First-principles data

PdRhRuTa (Pmmm, #47) | r2SCAN | elastic constant C$_{11}$: 395 GPa | elastic constant C$_{12}$: 228 GPa | elastic constant C$_{13}$: 209 GPa | elastic constant C$_{22}$: 413 GPa | elastic constant C$_{23}$: 178 GPa | elastic constant C$_{33}$: 424 GPa
orthorhombic TiGe$_2$(111)/orthorhombic K$_2$Se$_3$(110) stack | r2SCAN+rVV10 (remark: this method failed a lab check: work of separation) | W$_{sep}$: 0.67 J/m2
ZnIr$_2$Ba (R$\bar{3}$m, #166), 193Ir Mössbauer spectrum | r2SCAN | iridium isomer shift referenced to metallic iridium: 1.12 mm/s
tetragonal HgCdTe$_2$(100) [zincblende (110)] grown on trigonal BeF$_2$(10$\bar{1}$1) | r2SCAN+rVV10 with HSE06 band edges | valence band discontinuity ΔE$_v$ (positive if higher in HgCdTe$_2$): 6.01 eV | conduction band discontinuity ΔE$_c$ (positive if higher in HgCdTe$_2$): -4.62 eV
FeMnGe (Pmmn, #59), Co replacing Fe, 1 out of 8 | PET-OMat-S (machine-learned potential) | substitution energy E$_{sub}$: 0.09 eV
Na$_3$TaF$_8$ (sodium octafluorotantalate) (C2/c, #15) | r2SCAN | elastic constant C$_{46}$: 3.6 GPa
Zn$_4$S$_3$Se (Cm, #8), Br replacing S (site 1 of 6), 1 out of 12 | WC (remark: doubtful: it includes the strain energy of another functional's geometry) | substitution energy E$_{sub}$: 2.15 eV
w-boron nitride, Cu at an interstitial site | HSE06 | (+1/0) donor level above the valence band: 4.85 eV | (+1/0) donor level below the conduction band: 1.68 eV | (-2/-3) triple acceptor level above the valence band: 5.79 eV | (-2/-3) triple acceptor level below the conduction band: 0.74 eV
Ru$_2$CaP$_2$ (I4/mmm, #139) | r2SCAN with spin–orbit coupling (remark: The undoped crystal's own electrons and holes change the coefficient by 10 μV/K or more up to 10²¹ per cm³ at 300 K, up to 10²¹ at 600 K and up to 10²¹ at 900 K, and the second set's often at heavier doping and lower temperature too. Those values, of which some even have their sign reversed, hang on the overlap, and on giving electrons and holes the same relaxation time. r2SCAN can close a real gap. HSE06 gives these bands no gap) | intrinsic Seebeck coefficient at 300 K: -1 uV/K | intrinsic Seebeck coefficient at 600 K: -2 uV/K | intrinsic Seebeck coefficient at 900 K: -2 uV/K
Ta$_2$LaSrO$_3$N$_3$ (P1, #1), free carriers (electrons) | r2SCAN with spin–orbit coupling | Seebeck coefficient S at T = 300 K and doping concentration 1e+18 cm⁻³: -491 uV/K | Seebeck coefficient S at T = 300 K and doping concentration 1e+19 cm⁻³: -296 uV/K | Seebeck coefficient S at T = 300 K and doping concentration 1e+20 cm⁻³: -127 uV/K | Seebeck coefficient S at T = 300 K and doping concentration 1e+21 cm⁻³: -33 uV/K
W$_3$TaS$_5$Se$_3$ (P1, #1), neutral vacancy on the S sublattice (site 2 of 5), 24-site supercell | N12 (remark: doubtful: the average over energy may be far from the value at the Fermi level itself, and can even change the other way) | DOS near E$_F$ (about ±0.4 eV): 0.180 states/eV per atom
Ag2FeNpO6 (C2/m) | r2SCAN+U | convex hull distance ΔE$_{hull}$: 52 meV/atom | mass per unit volume: 8.16 g/cm^3 | formation enthalpy with spin-orbit coupling: -1.730 eV/atom
TaLa$_6$O$_{12}$ (R$\bar{3}$, #148) | r2SCAN | average La vibrational frequency ω$_{av}$: 122 1/cm | average Ta vibrational frequency ω$_{av}$: 148 1/cm | average O vibrational frequency ω$_{av}$: 338 1/cm
Np$_2$Ce$_2$N$_7$ (Fd$\bar{3}$m, #227) | r2SCAN | convex hull distance ΔE$_{hull}$: 11 meV/atom | atomization energy per atom: 5.96 eV/atom | mass per unit volume: 9.21 g/cm^3 | formation enthalpy with spin-orbit coupling: -1.455 eV/atom
AgSiP (R3m, #160) | r2SCAN | c$_V$(298 K): 0.383 J/g·K
GaFe$_8$Ge$_2$ (Immm, #71) | r2SCAN with spin–orbit coupling | spin magnetization μ₀M: 1.66 T